r2SCAN+rVV10 run on Zn2GeTe4 (space group I-42m) finished: heat capacity at 50 K and constant volume = 77.0 J/(mol K), heat capacity at 100 K and constant volume = 130.2 J/(mol K), heat capacity at 200 K and constant volume = 160.3 J/(mol K), heat capacity at 298 K and constant volume = 168.0 J/(mol K), heat capacity at 600 K and constant volume = 172.9 J/(mol K), heat capacity at 1000 K and constant volume = 174.3 J/(mol K)
r²SCAN run on SrAgF4 (space group C2/m) finished: heat capacity at 50 K and constant volume = 33.6 J/(mol K), heat capacity at 100 K and constant volume = 76.2 J/(mol K), heat capacity at 200 K and constant volume = 118.8 J/(mol K), heat capacity at 298 K and constant volume = 133.8 J/(mol K), heat capacity at 600 K and constant volume = 145.2 J/(mol K), heat capacity at 1000 K and constant volume = 148.2 J/(mol K)
r²SCAN run on Bi4Ti3O12 (bismuth titanate) (space group Cc) finished: heat capacity at 50 K and constant volume = 84 J/(mol K), heat capacity at 100 K and constant volume = 179 J/(mol K), heat capacity at 200 K and constant volume = 312 J/(mol K), heat capacity at 298 K and constant volume = 380 J/(mol K), heat capacity at 600 K and constant volume = 445 J/(mol K), heat capacity at 1000 K and constant volume = 464 J/(mol K)
r²SCAN run on EuIrAgH6 (space group F-43m) finished: heat capacity at 50 K and constant volume = 48.6 J/(mol K), heat capacity at 100 K and constant volume = 71.1 J/(mol K), heat capacity at 200 K and constant volume = 95.4 J/(mol K), heat capacity at 298 K and constant volume = 117.0 J/(mol K), heat capacity at 600 K and constant volume = 164.7 J/(mol K), heat capacity at 1000 K and constant volume = 194.4 J/(mol K)
r2SCAN+U run on FeBO3 (iron borate) (space group Pnma) finished: heat capacity at 50 K and constant volume = 5.5 J/(mol K), heat capacity at 100 K and constant volume = 25.0 J/(mol K), heat capacity at 200 K and constant volume = 58.0 J/(mol K), heat capacity at 298 K and constant volume = 78.0 J/(mol K), heat capacity at 600 K and constant volume = 106.0 J/(mol K), heat capacity at 1000 K and constant volume = 117.0 J/(mol K)
r²SCAN run on ScNi5 (space group P6/mmm) finished: heat capacity at 50 K and constant volume = 30.6 J/(mol K), heat capacity at 100 K and constant volume = 82.2 J/(mol K), heat capacity at 200 K and constant volume = 124.8 J/(mol K), heat capacity at 298 K and constant volume = 137.4 J/(mol K), heat capacity at 600 K and constant volume = 146.4 J/(mol K), heat capacity at 1000 K and constant volume = 148.2 J/(mol K)
r2SCAN+rVV10 run on SrCl2·2H2O (space group C2/c) finished: heat capacity at 50 K and constant volume = 36.0 J/(mol K), heat capacity at 100 K and constant volume = 79.2 J/(mol K), heat capacity at 200 K and constant volume = 121.5 J/(mol K), heat capacity at 298 K and constant volume = 142.2 J/(mol K), heat capacity at 600 K and constant volume = 170.1 J/(mol K), heat capacity at 1000 K and constant volume = 187.2 J/(mol K) [experimental value: heat capacity = 38.3 cal/(mol K) for SrCl2(H2O)2 (277 to 366 K)]
r²SCAN run on chalcopyrite copper indium sulfide (CuInS2) finished: heat capacity at 50 K and constant volume = 30.8 J/(mol K), heat capacity at 100 K and constant volume = 57.2 J/(mol K), heat capacity at 200 K and constant volume = 83.2 J/(mol K), heat capacity at 298 K and constant volume = 91.6 J/(mol K), heat capacity at 600 K and constant volume = 97.6 J/(mol K), heat capacity at 1000 K and constant volume = 98.8 J/(mol K)
r²SCAN run on ZnBeGe2N4 (space group I-4) finished: heat capacity at 50 K and constant volume = 10.4 J/(mol K), heat capacity at 100 K and constant volume = 40.0 J/(mol K), heat capacity at 200 K and constant volume = 91.2 J/(mol K), heat capacity at 298 K and constant volume = 129.6 J/(mol K), heat capacity at 600 K and constant volume = 176.0 J/(mol K), heat capacity at 1000 K and constant volume = 190.4 J/(mol K)
r²SCAN run on Li3TaO4 (lithium orthotantalate) (space group C2/m) finished: heat capacity at 50 K and constant volume = 14.4 J/(mol K), heat capacity at 100 K and constant volume = 48.8 J/(mol K), heat capacity at 200 K and constant volume = 114.4 J/(mol K), heat capacity at 298 K and constant volume = 149.6 J/(mol K), heat capacity at 600 K and constant volume = 184.0 J/(mol K), heat capacity at 1000 K and constant volume = 193.6 J/(mol K)
r²SCAN run on BaMg5As4 (space group P-3m1) finished: heat capacity at 50 K and constant volume = 70 J/(mol K), heat capacity at 100 K and constant volume = 153 J/(mol K), heat capacity at 200 K and constant volume = 215 J/(mol K), heat capacity at 298 K and constant volume = 233 J/(mol K), heat capacity at 600 K and constant volume = 245 J/(mol K), heat capacity at 1000 K and constant volume = 248 J/(mol K)
r2SCAN+rVV10 run on inverse perovskite Sr3GeO (space group Pnma) finished: heat capacity at 50 K and constant volume = 47.0 J/(mol K), heat capacity at 100 K and constant volume = 85.0 J/(mol K), heat capacity at 200 K and constant volume = 110.5 J/(mol K), heat capacity at 298 K and constant volume = 117.5 J/(mol K), heat capacity at 600 K and constant volume = 123.0 J/(mol K), heat capacity at 1000 K and constant volume = 124.0 J/(mol K)
r²SCAN run on AuCrS2 (space group R-3m) finished: heat capacity at 50 K and constant volume = 24.4 J/(mol K), heat capacity at 100 K and constant volume = 47.2 J/(mol K), heat capacity at 200 K and constant volume = 76.8 J/(mol K), heat capacity at 298 K and constant volume = 88.0 J/(mol K), heat capacity at 600 K and constant volume = 96.4 J/(mol K), heat capacity at 1000 K and constant volume = 98.4 J/(mol K)
r²SCAN run on SrPtTeO6 (space group P312) finished: heat capacity at 50 K and constant volume = 28.8 J/(mol K), heat capacity at 100 K and constant volume = 68.4 J/(mol K), heat capacity at 200 K and constant volume = 127.8 J/(mol K), heat capacity at 298 K and constant volume = 165.6 J/(mol K), heat capacity at 600 K and constant volume = 206.1 J/(mol K), heat capacity at 1000 K and constant volume = 217.8 J/(mol K)
r²SCAN run on Zn2Sn3O8 (space group P63mc) finished: heat capacity at 50 K and constant volume = 39 J/(mol K), heat capacity at 100 K and constant volume = 99 J/(mol K), heat capacity at 200 K and constant volume = 195 J/(mol K), heat capacity at 298 K and constant volume = 248 J/(mol K), heat capacity at 600 K and constant volume = 302 J/(mol K), heat capacity at 1000 K and constant volume = 316 J/(mol K)
r2SCAN+U run on Y3VO6 (space group Cmc21) finished: heat capacity at 50 K and constant volume = 25 J/(mol K), heat capacity at 100 K and constant volume = 80 J/(mol K), heat capacity at 200 K and constant volume = 160 J/(mol K), heat capacity at 298 K and constant volume = 199 J/(mol K), heat capacity at 600 K and constant volume = 235 J/(mol K), heat capacity at 1000 K and constant volume = 244 J/(mol K)